* GdBrCl (P6₃mc), (112̄8) slab: r2SCAN+rVV10 surface energy 0.5 J/m2
* La₅BiS₄ (I4/mmm): r2SCAN+rVV10 electrons per atom (filled shells, La 5d) 2.1, electrons per atom (filled shells, La 4f) 0.2, band centre from the Fermi level (filled shells, La 4f) -2.22 eV, electrons per atom (filled shells, Bi 6s) 1.4, band centre from the Fermi level (filled shells, Bi 6s) -10.96 eV, electrons per atom (filled shells, Bi 6p) 3.4
* ZrSn₃S₇Se (P3m1), +1.12% shear, axes [112̄0] and [11̄00]: rVV10 (remark: without LO-TO splitting) top optical phonon 328 cm-1
* NaIO₂F₂ (Cmcm): DFT (r2SCAN) electron mass (along a) 0.94 m_e, electron mass (along c) 2.3 m_e
* AlIrBr₆ (C2): r2SCAN+rVV10 shifted to the HSE06 gap refractive index at long wavelengths 2.14, electronic permittivity 4.56, refractive index at 589 nm 2.22, birefringence at long wavelengths 0.103, birefringence at 589 nm 0.129, Abbe number 17
* rocksalt SrTe: an optimally tuned hybrid (PBE-based, with a spin-orbit correction) calculated excess of the least direct gap over the band gap, by the optimally tuned hybrid 0.90 eV
* CaAl (Cmcm): DFT (r2SCAN) reflectance (450 nm) 54 %, reflectance (550 nm) 57 %, reflectance (633 nm) 60 %, reflectance (650 nm) 61 %
* Ta₃Mg (P4/mmm), keeping the Ta₃In lattice: HISS calculated band gap 0.0 eV
* GaCrF4 (C2/c): r2SCAN+U nearest neighbours (Cr–F) 1.90 Å, nearest neighbours (Ga–F) 2.22 Å
* Gd₃CCl₃ (I4₁32): DFT (r2SCAN) mean phonon frequency 179 cm-1, Debye temperature of the mean phonon frequency 343 K, widest phonon gap 103 cm-1, zero point energy 33.2 meV/atom, isochoric specific heat at 298 K 0.275 J/(g K)
* LiAgMoCl6 (P-31c): r2SCAN+U energy above hull 21 meV/atom, density 3.42 g/cm³
* CoPt₈ (I4/mmm): DFT (PBEsol) phonon-limited resistivity at 300 K 10 μΩ cm